formula; space group; case; method; remark; workfunction [eV]; experimental value
HfNi2Ge; Cmcm, #63; (010) surface, non-spin-polarized; r2SCAN; -; 4.86; -
VW3; Fm-3m; (110) surface, ending in VW3 over VW3; r2SCAN; -; 4.80; -
D1a Ni4Mo; -; (100) surface, 8.5 Å thick; PBEsol; -; 4.90; -
PtMgLaGe2; I-4m2, #119; (001) surface, top layer a half layer of La, then Ge; r2SCAN; -; 2.52; -
CoFe5Ge6; P2/m, #10; (100) surface, top layer a half layer of Fe, then FeGe3; r2SCAN; -; 4.13; -
Cu2Au13; P-1, #2; (110) surface, 7.9 Å thick; HSE06; -; 4.86; -
iron monoboride (FeB); Cmcm, #63; (100) surface, 8.5 Å thick; r2SCAN; doubtful; 4.47; FeB (Pnma): work function = 3.6 eV
Zr3GeN2; P63/mmc; (10-12) surface; r2SCAN; -; 3.55; -
half-Heusler RuZrSb; -; (110) surface, 11.1 Å thick; HISS; -; 3.92; -
AlAgMg6; I4/mmm, #139; (100) surface, 8.9 Å thick; r2SCAN; -; 3.77; -
Ti5ZrN6; C2/m, #12; (10-1) surface; r2SCAN; -; 2.60; -
CoTh5Sb3; P63/mcm, #193; (10-10) surface; r²SCAN+rVV10; -; 3.78; -
Sc2GeP; Cmcm, #63; (111) surface; r2SCAN; -; 4.03; -
NiCo4; -; (110) slab, parent-cubic {210} orientation, with a thickness of about 8 Å; mBEEF; -; 4.30; -
Zn2Mg3La; C2/m, #12; (80-1) surface, top layer LaMgZn, then Mg4Zn2; r2SCAN; -; 3.49; -
Rh3Cr2; I4/mmm, #139; (001) surface; r2SCAN; -; 4.57; -
Rh3PrB; Pm-3m, #221; (100) surface, top layer PrRh, then Rh2B; r2SCAN; -; 3.34; -
Sc3O; P63/mcm, #193; (11-21) surface, top layer Sc, then 2 Sc; r2SCAN; -; 3.47; -
CrNi2S4; Imma, #74; (001) surface; r2SCAN; -; 5.53; -
Al3Ti2; P4/m, #83; (110) surface, 4.4 Å thick; PBEsol; -; 3.79; -
Ag5Pt; P4/mmm, #123; (110) surface, 8.0 Å thick; r²SCAN+SOC; -; 4.40; -
Zr2Y2N3; C2/m, #12; (201) surface; PBEsol; -; 3.13; -
In3Te2; P-3m1, #164; (0001) surface; r²SCAN+rVV10; -; 5.24; -
PtTe; -; (101) film, about 14 Å thick; LDA; -; 5.05; -
Zn3Hf2Mg; P4/mmm, #123; (100) surface, top layer 3 Zn, then MgHf2; r2SCAN; -; 4.23; -
TaAl2Si; I4/mmm; (111) surface; r2SCAN; -; 4.33; -
PdMn4; I4/m, #87; (231) surface; r2SCAN; -; 4.16; -
Sn5Zn2Hg3Cu10S20; C2, #5; (20-1) surface, top layer S (out of CuS2), then Zn, S, Cu, S, Sn, CuS2, Hg, CuS2, Sn, S, Cu, S, Zn, CuS2 and Sn; r2SCAN; -; 5.67; -
SnGa2Co2; P-3m1, #164; (01-11) surface, top layer Ga, then Co; r2SCAN; -; 4.30; -
ThMoSi2; Pnma; (010) surface; r²SCAN+rVV10; -; 3.67; -
MnGa2; P-1; (101) surface; r2SCAN; -; 4.46; -
Hf6Os4Au3; I4/mmm; (001) surface; r2SCAN; -; 4.75; -